DFT-PBEsol gives Sr2HfTiO6 (space group P4/mmm) a cell volume V of 128.4 Å³ and a number of formula units Z of 1.

DFT-r2SCAN gives orthorhombic CuGe4P3 (space group C222_1) a unit cell volume of 640.3 Å³ and a number of atoms in the cell of 32.

DFT-PBEsol gives hexagonal ZnCaPH (space group P6_3mc) a unit cell volume (8 atoms) of 129.4 Å³ and a volume per atom of 16.18 Å³.

PET-MAD-S 1.6 (machine-learned potential) gives hexagonal Mo5W3N8 (space group P-6m2) a unit cell volume of 160.7 Å³ and a number of formula units Z of 1.

PET-OMat-S (machine-learned potential) gives CdMgTe2 (space group P3m1) a volume of the unit cell of 567.0 Å³ and a number of formula units Z of 4.

PET-OMAD-S (machine-learned potential) gives rhombohedral Al5P2As2Bi (space group R3m) a cell volume (hexagonal axes, 30 atoms) of 699.3 Å³ and a volume per atom of 23.31 Å³.

PET-OMat-S+D3(BJ) (machine-learned potential) predicts that β-acetonitrile (C2H3N) has a unit cell volume of 232.3 Å³ and a number of atoms in the cell of 24.

DFT-PBEsol gives orthorhombic AlCu2F5 (space group Immm) a cell volume of 173.8 Å³ and a number of formula units Z of 2.

DFT-r2SCAN gives hexagonal WNiLa3O6S3 (space group P6_3/m) a unit cell volume (Z = 2) of 424.2 Å³ and a volume per atom of 15.15 Å³.

r²SCAN+D3(BJ) predicts that monoclinic ZnCd3Mg2O6 (space group C2) has a conventional cell volume of 402.9 Å³ and a number of atoms in the cell of 24.

r²SCAN+rVV10 gives trigonal SiH2P2O6 (space group P-3) a unit cell volume (Z = 1) of 111.4 Å³.

rev-vdW-DF2 predicts that monoclinic Sn2Ge6SeS7 (space group Cm) has a volume of the unit cell of 706.7 Å³, a number of atoms in the cell of 32 and a volume per atom of 22.09 Å³.

SevenNet-0+D3(BJ) (machine-learned potential) predicts that rhombohedral ZrPbO3 (space group R-3c) has a cell volume V (hexagonal axes) of 431.9 Å³ and a number of formula units Z of 6.

DFT-PBE predicts that rhombohedral FeMn3P4 (space group R3) has a unit cell volume (hexagonal axes, Z = 3) of 274.3 Å³.

vdW-DF3-opt1 predicts that orthorhombic In3Al2As2Bi3 (space group Imm2) has a cell volume (Z = 2) of 633.7 Å³.

DFT-HSE06 predicts that rhombohedral In2Mg2O5 (space group R3m) has a unit cell volume (hexagonal axes, Z = 3) of 347.8 Å³.